Q: What does r²SCAN give for AgZn6Ga2 [Immm]?
A: The DOS at EF is 0.21 per eV per atom.

Task: estimate the r2SCAN with HSE06 band edges result for the cobalt distannide–In₂AsP(001) interface (remark: this method failed its lab check).
Answer: n-type SBH -0.03 eV and p-type SBH 0.78 eV

Q: What does r2SCAN+rVV10 give for tetragonal barium titanate (110) covered by cubic SiGe(110)?
A: The W_sep is 1.76 J/m^2, the shortest nearest-neighbour distance across the interface is 1.69 angstrom and the potential step due to the interface dipole is 1.53 eV.

Q: What does SG4 give for the neutral point defect Ge_Sn (next to 1 Ge and 3 Sn) in monoclinic Sn₃GeSi₂ [No. 8] (36-atom supercell, elemental reference states) (remark: doubtful: it includes the strain energy of another functional's geometry)?
A: The energy of formation is 0.07 eV.

Q: What does r²SCAN give for tetragonal Y₃IrS₂ [No. 139]?
A: The partial DOS of Y 4d states at EF per eV and Y atom is 0.87, the partial DOS of Ir 5d states at EF per eV and Ir atom is 0.25 and the partial DOS of S 3p states at EF per eV and S atom is 0.069.

Q: What does r2SCAN+U with independent particles and r2SCAN+U's gap, at long wavelengths give for monoclinic La₂NiMnO₆ [No. 14] (gap: own, wavelength: 413, thickness: 200)?
A: The n(0) (IPA) is 2.54 and the static birefringence Δn (IPA) is 0.035.

Q: What does PBEsol give for tetragonal AgCuCdSiTe₄ [No. 82]?
A: The E_f is -0.10 eV atom⁻¹.

Task: estimate the r²SCAN result for SrLaAg2 [Fm-3m].
Answer: L* value 70, redness (a*) 15, b* -5 and chroma in the CIE L*a*b* colour space 16

Task: estimate the r²SCAN result for Ca2YPt4Ga3 [P-4m2].
Answer: shear modulus G 26.7 GPa, Young's modulus of elasticity 73.6 GPa, Poisson coefficient 0.38, density ρ 9.57 g/cc, bulk modulus (K) 98.0 GPa and universal anisotropy 0.34

Task: estimate the r²SCAN result for amorphous Hf56Ta44 oxide (remark: a learned potential made the glass).
Answer: ε(0) 17.756

Q: What does r2SCAN+rVV10 with HSE06 band edges give for the cubic ruthenium ditelluride (100)/silicon carbide (110) [F-43m] heterojunction?
A: The VBO (RuTe₂ relative to SiC) is 0.58 eV and the CBO (RuTe₂ relative to SiC) is -0.95 eV.

Task: estimate the EV93 result for CsGaBr6 [P1].
Answer: calculated min. direct gap 2.539 eV

Q: What does r2SCAN+U give for monoclinic Mn₅(HPO₄)₂(PO₄)₂·4H₂O [No. 15]?
A: The hole effective mass at 16° from the a axis is 18 m0, the mh* along b is 23 m0 and the effective mass of holes at 16° to the ab-plane normal is 26 m0.

Q: What does r2SCAN and r2SCAN+rVV10 give for orthorhombic K₂P₃ [No. 70]?
A: The static k value is 7.4.

Task: estimate the r²SCAN result for C2H7B7P2ICl [P21/c].
Answer: E_f -0.15 eV atom⁻¹

Q: What does r²SCAN give for orthorhombic Hf₂Co₃Si₅ [No. 36]?
A: The cell volume per atom is 13.3 Å^3/atom.

Q: What does HSE06 give for tetragonal Ti₄IrAg [No. 123]?
A: The elastic tensor component C33 is 178.6 GPa, the elastic tensor component C44 is 100.5 GPa, the Poisson's ratio (Voigt–Reuss–Hill average) is 0.263, the isotropic aggregate VP is 5.593 km s⁻¹, the shear sound speed (polycrystalline) is 3.170 km s⁻¹ and the Debye temperature from elastic constants is 414.1 K.

Q: What does r²SCAN give for the 119Sn Mössbauer spectrum of DyCoSn2 [P-1]?
A: The average Mössbauer isomer shift (IS) referenced to CaSnO₃ or SnO₂ is 1.83 mm/s.

Q: What does r2SCAN+U+rVV10 shifted to the HSE06 gap give for monoclinic CrNpCl₆ [No. 12]?
A: The long-wavelength limit of the optical refractive index n∞ is 2.55, the high-frequency dielectric constant is 6.49, the long-wavelength Δn is 1.525, the birefringence at a wavelength of 589 nm is 1.968, the absorption threshold for vertical transitions at α = 1 μm⁻¹ is 1.32 eV and the calculated offset of the absorption onset above the band gap is 0.00 eV.

Task: estimate the r2SCANh result for perovskite LaRhO₃ (geometry: r2SCAN).
Answer: calculated minimum vertical gap between the valence and conduction bands 1.72 eV
In experiments on it, the band gap is 1.6 eV.

Q: What does r²SCAN give for hexagonal AlPO₄ [No. 186]?
A: The average QTAIM charge of Al is 2.62 e, the average QTAIM charge of P is 3.97 e and the average QTAIM charge of O is -1.65 e.

Task: estimate the r2SCAN+SOC result for monoclinic Ga₂AlAsTe₃ [No. 8] (remark: The undoped crystal's own electrons and holes change the coefficient by 10 μV/K or more up to 10¹⁹ per cm³ at 600 K and up to 10¹⁹ at 900 K, and the second set's often at heavier doping and lower temperature too. Those values, of which some even have their sign reversed, hang on the gap, and on giving electrons and holes the same relaxation time. r2SCAN usually makes a gap too narrow. HSE06 gives these bands a gap of 0.75 eV).
Answer: intrinsic Seebeck coefficient along the least conductive principal axis at 300 K -757 uV/K, intrinsic Seebeck coefficient along the least conductive principal axis at 600 K -458 uV/K and intrinsic Seebeck coefficient along the least conductive principal axis at 900 K -351 uV/K

Task: estimate the DD-RSH-CAM result for the point defect N_Se in orthorhombic SrCu₂GeSe₄ [No. 40] (Wyckoff site 4b, x = 0.25, y = 0.05, z = 0.25) (remark: further charges may be stable).
Answer: (0/-1) CTL above the VBM 1.06 eV and (0/-1) CTL below the CBM 1.18 eV

Q: What does PBEsol give for rhombohedral Ag₂GaAl₄(11-20) [No. 166] (7.5-Å-thick slab) (remark: doubtful)?
A: The D(E) averaged from about 0.2 eV below to about 0.2 eV above EF is 0.308 states/eV per atom.

Q: What does r2SCAN+U give for NiPdF6 [R-3] (at 600 K)?
A: The cubic-to-harmonic force ratio in percent at classical thermal displacements is 24, the percent of heat-carrying phonon scattering due to four-phonon processes is 13 and the wave-like tunneling share of κL in percent is 7.

Task: estimate the r2SCAN+SOC result for holes in LaCuMgSe3 [P21/m] (remark: The undoped crystal's own electrons and holes change the coefficient by 10 μV/K or more up to 10¹⁸ per cm³ at 900 K, and the second set's often at heavier doping and lower temperature too. Those values hang on the gap, and on giving electrons and holes the same relaxation time. r2SCAN usually makes a gap too narrow. HSE06 gives these bands a gap of 1.49 eV).
Answer: S at carrier concentration 1e+18 cm⁻³ and T = 600 K 653 uV/K, S at carrier concentration 1e+19 cm⁻³ and T = 600 K 455 uV/K, S at carrier concentration 1e+20 cm⁻³ and T = 600 K 257 uV/K and S at carrier concentration 1e+21 cm⁻³ and T = 600 K 69 uV/K

Task: estimate the r²SCAN result for Hf4AlB2Te [P-6m2].
Answer: E_f -0.61 eV atom⁻¹

Q: What does HSE06 give for monoclinic Si₂SeS [No. 11]?
A: The calculated band gap is 0.00 eV.

Q: What does r²SCAN give for La2Ag3Ga [Imm2]?
A: The ratio of absorption cross-section to particle volume for a small sphere suspended in water at wavelengths of 400 to 700 nm is 28 μm²/μm³ and the ratio of absorption cross-section to particle volume for a small sphere suspended in water at wavelengths of 700 to 1350 nm is 6.1 μm²/μm³.

Q: What does r²SCAN give for SrBiTaO6 [P-31c]?
A: The shear modulus G is 39.2 GPa, the Young's modulus of elasticity is 103 GPa, the Poisson coefficient is 0.31, the density ρ is 6.92 g/cc, the bulk modulus (K) is 77.6 GPa and the universal anisotropy is 1.2.

Q: What does r2SCAN+rVV10 give for tetragonal KRhSb [No. 129]?
A: The density ρ is 5.51 g/cc, the signed distance to the hull of all other phases (positive above) is 40 meV per atom, the E_coh is 3.64 eV atom⁻¹ and the total density of states (TDOS) at EF is 0.77 per eV per atom.

Q: What does r²SCAN give for cubic LiHgN [No. 216]?
A: The dNN(Hg–N) is 2.36 angstrom and the dNN(Li–N) is 2.36 angstrom.